Simulation summary

r2SCAN + spin-orbit coupling predicts that electrons in olivine-type CaYGaO4 (space group Pnma) has a peak thermoelectric power factor per relaxation time at room temperature of 2.8 ×10¹⁰ W/(m K² s), a peak thermoelectric power factor per relaxation time at 600 K of 7.7 ×10¹⁰ W/(m K² s) and a peak thermoelectric power factor per relaxation time at 900 K of 14 ×10¹⁰ W/(m K² s). r²SCAN predicts that the Ta-Nb-Pd compound Ta$_{7}$Nb$_{2}$Pd (space group P-1) has a compression modulus of 197 GPa. r²SCAN predicts that pyrite-type palladium disulfide (space group Pa-3) has a zz component of the S electric-field-gradient tensor in its principal axis system of 15.2 ×10²¹ V/m², an EFG asymmetry (S) of 0.00, a S quadrupolar coupling magnitude of 25.4 MHz and a highest S NQR frequency of 12.7 MHz. r²SCAN predicts that Nb$_{4}$GaC$_{2}$ (niobium gallium carbide) (space group Cmcm) has a R(450 nm) of 47 %, a R(550 nm) of 51 %, a R(633 nm) of 55 % and a R(650 nm) of 56 %. r²SCAN gives LaTcSi (lanthanum technetium silicide) (space group P4/nmm) a density of electronic states at ε$_{F}$ of 0.52 per eV per atom. MACE-MPA-0 (machine-learned potential) predicts that the Mg-Pd-Cu compound MgPd$_{2}$Cu (space group Fm-3m) has a G$_{Hill}$ of 33.90 GPa, an E$_{VRH}$ of 92.66 GPa, an elastic stiffness constant C$_{11}$ of 128.0 GPa, an elastic stiffness constant C$_{12}$ of 109.6 GPa, an elastic stiffness constant C$_{44}$ of 74.56 GPa and a Poisson's ratio (Voigt–Reuss–Hill average) of 0.367. r2SCAN+U predicts that CaMnGe$_{2}$O$_{7}$ (space group C2) has a compression modulus of 129 GPa. r²SCAN gives ordered Sc$_{0.5}$In$_{0.25}$Al$_{0.25}$N (space group P4mm) (+2.25% (001) biaxial strain) a strain-induced change in total energy of 11.54 meV atom⁻¹ and a mean biaxial stress (tension positive) of 7.251 GPa.